Simulation summary

Q: What does HSE06 give for Ca5MnO6 (C2/m)?
A: The magnitude of the largest Mn magnetic moment within atomic spheres is 4.36 μB.

Task: estimate the HSE06 result for KCr(C2O4)2·2H2O (C2/m).
Answer: magnitude of the largest Cr magnetic moment within atomic spheres 2.46 μB

Q: What does HSE06 give for RbAgCoBr5 (C2/c)?
A: The magnitude of the largest Co magnetic moment within atomic spheres is 2.61 μB, the magnitude of the largest Ag magnetic moment within atomic spheres is 0.26 μB and the magnitude of the largest Br magnetic moment within atomic spheres is 0.11 μB.

Q: What does HSE06 give for BaHoFe4O7 (P1) (remark: 4f moments left out)?
A: The magnitude of the largest Fe magnetic moment within atomic spheres is 3.76 μB and the magnitude of the largest O magnetic moment within atomic spheres is 0.22 μB.

Task: estimate the HSE06 result for WSe6ICl6 (P-1).
Answer: magnitude of the largest W magnetic moment within atomic spheres 0.59 μB

Q: What does HSE06 give for Y2CoMnO6 (P21/c)?
A: The magnitude of the largest Mn magnetic moment within atomic spheres is 2.72 μB and the magnitude of the largest Co magnetic moment within atomic spheres is 2.57 μB.

Task: estimate the HSE06 result for LaMn3Ti4O12 (Im-3).
Answer: magnitude of the largest Mn magnetic moment within atomic spheres 4.19 μB and magnitude of the largest Ti magnetic moment within atomic spheres 0.15 μB

Q: What does HSE06 give for Ba2Cu2F7 (P-1)?
A: The magnitude of the largest Cu magnetic moment within atomic spheres is 0.42 μB.

Task: estimate the HSE06 result for FeUCl6 (C2/m).
Answer: magnitude of the largest Fe magnetic moment within atomic spheres 3.62 μB and magnitude of the largest U magnetic moment within atomic spheres 1.87 μB

Q: What does HSE06 give for CaMnO3 (Cmcm)?
A: The magnitude of the largest Mn magnetic moment within atomic spheres is 2.56 μB.
In the lab, CaMnO3 (perovskite, Pnma) shows an ordered moment of 2.6 μB (for Mn, neutron diffraction).

Q: What does HSE06 give for LaZrOSe2 (C2/m)?
A: The magnitude of the largest Zr magnetic moment within atomic spheres is 0.39 μB.

Q: What does HSE06 give for CoTiF6 (R-3)?
A: The magnitude of the largest Co magnetic moment within atomic spheres is 2.67 μB.